- InAlP2 (P-4m2): BLYP unit cell volume 196.2 Å³, number of formula units Z 2, volume per atom 24.52 Å³